Computed values

a-AlSiON (22 at.% Al, 18 at.% Si, 42 at.% O and 18 at.% N); r²SCAN+rVV10 (remark: a learned potential made the glass); phonon contribution to the entropy at room temperature 1.49 k_B per atom; zero-point energy 99.5 meV atom⁻¹
a-HfAlON (28.2 at.% Hf, 12.1 at.% Al, 29.8 at.% O and 29.8 at.% N); r²SCAN+rVV10 (remark: a learned potential made the glass); phonon contribution to the entropy at room temperature 2.25 k_B per atom; zero-point energy 74.2 meV atom⁻¹
amorphous Si63Ge25Zr12 oxide; r²SCAN+rVV10 (remark: a learned potential made the glass; the cells have voids); phonon contribution to the entropy at room temperature 1.94 k_B per atom; zero-point energy 94.0 meV atom⁻¹
a-Se-Si-Ge (36 at.% Si and 8 at.% Ge, balance Se); r²SCAN+rVV10 (remark: a learned potential made the glass); phonon contribution to the entropy at room temperature 4.02 k_B per atom; zero-point energy 40.1 meV atom⁻¹
amorphous Zn50In29Ga21 oxide; r²SCAN+rVV10 (remark: a learned potential made the glass); phonon contribution to the entropy at room temperature 2.71 k_B per atom; zero-point energy 61.0 meV atom⁻¹
a-Te-Ge-Sb-As (30 at.% Ge, 13 at.% Sb and 12 at.% As, balance Te); r²SCAN+rVV10 (remark: a learned potential made the glass); phonon contribution to the entropy at room temperature 5.46 k_B per atom; zero-point energy 21.4 meV atom⁻¹
amorphous silicon aluminum boron zinc oxide (Si0.32Al0.28B0.2Zn0.2O1.56); r²SCAN+rVV10 (remark: a learned potential made the glass); phonon contribution to the entropy at room temperature 1.85 k_B per atom; zero-point energy 98.5 meV atom⁻¹
a-SiON (36 at.% Si, 48 at.% O and 16 at.% N); r²SCAN+rVV10 (remark: a learned potential made the glass; the cells have voids); phonon contribution to the entropy at room temperature 1.52 k_B per atom; zero-point energy 107 meV atom⁻¹